Computed values

MoNTi in P31m by GGA-PBEsol → unit cell volume 106.2 Å³, number of formula units Z 3
PuF4 (plutonium tetrafluoride) in Fmm2 by r²SCAN → unit-cell volume 268.6 Å³, number of formula units Z 4
As2Cd2CuO8 in P-1 by HSE → cell volume V 181.2 Å³, number of formula units Z 1, volume per atom 13.94 Å³
Np in Im-3m by BEEF-vdW → conventional cell volume 35.87 Å³, number of atoms in the cell 2, volume per atom 17.93 Å³
AlCl6Lu in C2 by HSE06+D3 → cell volume 425.1 Å³, number of formula units Z 2
AlSnSbO6 in P-31c by r²SCAN → unit cell volume (Z = 2) 191.7 Å³
NbN in Fm-3m by PW91 → unit cell volume (Z = 4) 86.72 Å³
B2CPa in Pmma by r²SCAN → cell volume (8 atoms) 90.24 Å³
Co8MoRh15S32 in R-3m by r²SCAN → cell volume V (hexagonal axes, 168 atoms) 2858 Å³
PbGa2Te4 in I-4m2 by GGA-PBE → volume of the unit cell (Z = 2) 441.2 Å³, volume per atom 31.52 Å³
Mg3Pb3S8Zn2 in C2/m by r²SCAN → cell volume (32 atoms) 670.3 Å³
Ag2BaSnTe4 in I222 by r2SCAN+rVV10 → volume of the conventional unit cell (16 atoms) 536.2 Å³, volume per atom 33.51 Å³